Simulation summary

Within r²SCAN+rVV10, Y2NiZn [Amm2] is found to have a density of electronic states g(E) within roughly 0.2 eV on either side of the Fermi level of 0.825 states/eV per atom and a Fermi-surface average of vF of 2.932 10⁵ m/s.
YPdSn2 [P4/nmm] was studied in DFT (r2SCAN), where its volume equals 23.1 A^3/atom.
Within r²SCAN shifted to the HSE06 gap, Li₂CuPdCl₆ [P1, #1] is found to have a computed E_onset − Eg of 0.05 eV, an E_onset (direct absorption, α = 10/μm) of 2.21 eV, a direct absorption coefficient at 589 nm of 1.2 per μm and a η_max of an ideal 0.5 μm thick solar cell (direct transitions only) of 20.4 %.
Hf₃ZrSe₃Te₅ [P3m1, #156] (at 1 GPa) was studied in r²SCAN+rVV10, where its density of electronic states g(E) within roughly 0.4 eV on either side of the Fermi level equals 0.202 states/eV per atom.
Ag₂Cu₂AsO₆ [C2/m, #12] was studied in DFT (r2SCAN) (remark: metallic, and in good metals electrons carry most of the heat), where its B/G ratio equals 2.80, its vl equals 4.52 km/s, its speed of sound (transverse waves) equals 2.22 km/s, its vm equals 2.50 km/s, its Debye temperature equals 321 K and its minimum lattice thermal conductivity κ_min equals 0.93 W/mK.
Mg2SeS [R-3m] was studied in hybrid DFT (HSE06), where its computed bandgap equals 2.89 eV.
Ag2ZnSnS2Te2 [Fmm2] was studied in PET-OMAD-S (machine-learned potential), where its G_Hill equals 13.75 GPa, its aggregate Young's modulus Y (VRH) equals 37.90 GPa, its Poisson's ratio from the Hill-averaged bulk and shear moduli equals 0.378, its speed of sound (longitudinal, polycrystalline) equals 3.523 km/s, its transverse wave speed cT in a polycrystalline solid equals 1.561 km/s and its θD from the mean sound velocity equals 176.0 K.
Within DFT (r2SCAN), Ag₄Au₂In [C2/m, #12] is found to have a heat of formation of -0.02 eV/atom.